At the r2SCAN+U level, La2AlVO6 in P21/c, no. 14 shows a calculated density of 6.50 g/cm³. At the DFT (r2SCAN) level, ErMnGe in Pnma, no. 62 shows a main component V_zz of the EFG tensor at Mn of 1.85 ×10²¹ V/m², an EFG asymmetry parameter η at the Mn site of 0.48, an absolute value of the nuclear quadrupole coupling constant of manganese of 14.7 MHz, a highest-frequency Mn NQR line of 4.24 MHz, a main component V_zz of the EFG tensor at Ge of 4.87 ×10²¹ V/m² and an EFG asymmetry parameter η at the Ge site of 0.27. According to DFT (r2SCAN), ScZrNiCu in Amm2 (remark: elastically unstable) has a single-crystal elastic constant C44 of -11.5 GPa, a single-crystal elastic constant C55 of 60.1 GPa and a single-crystal elastic constant C66 of 58.2 GPa. At the r2SCAN with HSE06 band edges level, a Li-on-Mg substitution (Li_Mg) in MgAu2F8 in P21/c, no. 14 (remark: further charges may be stable) shows an emission FWHM at room temperature for electron capture in charge state 0 of 0.54 eV. According to DFT (r2SCAN), PdCd2In in P63/mmc, no. 194 has a palladium 4d occupation number per atom of 9.5, an occupied Pd 4d band centre relative to E_F of -3.33 eV, a cadmium 4d occupation number per atom of 10, an occupied Cd 4d band centre relative to E_F of -9.30 eV, an indium 5s occupation number per atom of 1.5 and an occupied In 5s band centre relative to E_F of -5.73 eV. According to hybrid DFT (HSE06), a Si–O defect pair (Si_Ga–O_As) in GaAs (remark: shallow levels aren't counted) has a highest charge state in which the defect is stable of 2 e. At the r2SCAN+rVV10 with HSE06 band edges level, O on Sb's site in KCdSb in P4/nmm (in the growth that favours it most) shows a ΔE_f(q = +1) with the Fermi energy at the VBM of 1.51 eV, a ΔE_f(q = 0) with the Fermi energy at the VBM of 1.88 eV and a ΔE_f(q = -1) with the Fermi energy at the VBM of 2.40 eV. According to DFT (r2SCAN), Y6Rh5In in Immm, no. 71 has an E_form of -0.78 eV/atom. At the DFT (r2SCAN) level, YScIr2Ge4 in Immm, no. 71 shows a DOS at E_F with SOC of 0.33 per eV per atom. At the r2SCAN+rVV10 level, Ge8Se7S in P-1, no. 2 shows a F_vib including zero-point energy at 50 K of 25 meV/atom, a F_vib including zero-point energy at 100 K of 20 meV/atom, a F_vib including zero-point energy at 200 K of -4 meV/atom, a F_vib including zero-point energy at 298 K of -39 meV/atom, a F_vib including zero-point energy at 600 K of -190 meV/atom and a F_vib including zero-point energy at 1000 K of -449 meV/atom. At the DFT (r2SCAN) level, Ba2Mg3Zn6 in Cmmm, no. 65 shows a main component V_zz of the EFG tensor at Ba of 2.05 ×10²¹ V/m², an EFG asymmetry parameter η at the Ba site of 0.68, an absolute value of the nuclear quadrupole coupling constant of barium of 11.7 MHz and a highest-frequency Ba NQR line of 6.30 MHz. At the HSEsol level, Y5Sn3 in P63/mcm, no. 193 shows a total magnetic moment per atom of 0.00 Bohr magnetons per atom. According to DFT (r2SCAN), Mn2FePt in I-4m2, no. 119 has a main component V_zz of the EFG tensor at Fe of 8.80 ×10²¹ V/m² and an EFG asymmetry parameter η at the Fe site of 0.00. At the mBEEF level, Li3BiS4 in I-42m, no. 121 (remark: doubtful: it includes the strain energy of another functional's geometry) shows an E_form of -0.88 eV/atom. At the DFT (r2SCAN) level, Zr5FePt2 in Pbam shows an interband contribution to ε_2 at 0.5 eV of 70, an interband contribution to ε_2 at 0.75 eV of 48, an interband contribution to ε_2 at 1 eV of 36, an interband contribution to ε_2 at 1.25 eV of 29, an interband contribution to ε_2 at 1.5 eV of 27 and an interband contribution to ε_2 at 2 eV of 22. According to DFT (r2SCAN), filled skutterudite BaFe4As12 has a logarithmic volume derivative of the magnetic moment of 2.42 and a bulk modulus B of 112 GPa.